CoGa3 (P42/mnm) by HSE06+D3 → cell volume V 233.4 Å³, number of atoms in the cell 16, volume per atom 14.59 Å³
S4SnTa (P-6m2) by r2SCAN+rVV10 → unit-cell volume (Z = 1) 126.5 Å³
In2PSb (R3m) by MACE-MPA-0 (machine-learned potential) → unit cell volume (hexagonal axes) 374.4 Å³, number of formula units Z 3
CGeSnZr (P3m1) by PET-OMat-S (machine-learned potential) → unit cell volume 80.72 Å³, number of formula units Z 1, volume per atom 20.18 Å³
V2NbB2C (P-3m1) by r²SCAN → unit cell volume 61.65 Å³, number of formula units Z 1
CaCd3Ge (P4/nmm) by PET-MAD-S 1.6 (machine-learned potential) → unit cell volume (10 atoms) 237.4 Å³
As2MgO6 (P-421m) by GGA-PBEsol → unit cell volume (Z = 2) 178.3 Å³
Cd2SeTe (R3m) by SevenNet-0 (machine-learned potential) → volume of the unit cell (hexagonal axes) 397.6 Å³, number of atoms in the cell 12
Ba2Mg2As2O (I4/mmm) by r²SCAN → unit cell volume 331.9 Å³, number of atoms in the cell 14, volume per atom 23.70 Å³
Zr2Nb2Ge3 (C2/m) by GGA-PBEsol → unit-cell volume 251.7 Å³, number of formula units Z 2
As3Ga2In2Sb (Cm) by GGA-PBEsol → unit cell volume 429.0 Å³, number of atoms in the cell 16
CuOSc3 (Pm-3m) by r2SCAN+rVV10 → unit-cell volume 80.04 Å³, number of formula units Z 1